DFT results

| Formula | Space group | Case | Method | Result |
|---|---|---|---|---|
| NaLuS2 (sodium lutetium sulfide) | No. 166 | structure relaxed at the r²SCAN level | LC-ωPBE | calculated minimum vertical gap between the valence and conduction bands 9.42 eV |
| AcSeCl | No. 62 | - | r²SCAN+rVV10 | calculated minimum vertical gap between the valence and conduction bands 2.07 eV; calculated band gap with SOC 1.97 eV |
| C28H18N4O2 | No. 2 | - | HSE06 | calculated minimum vertical gap between the valence and conduction bands 2.09 eV; calculated band gap with SOC 1.97 eV |
| Eu6SeO12 | No. 148 | - | HSE06 | calculated minimum vertical gap between the valence and conduction bands 3.06 eV |